Computed values

band alignment (HSE06, as a correction to r2SCAN+rVV10) predicts that the SrSnO3(101) surface (Imma) (against: InP) has a barrier for electrons from InP by HSE06 of 1.81 eV, a barrier for holes from InP by HSE06 of 0.35 eV and a limiting barrier from InP by HSE06 of 0.35 eV.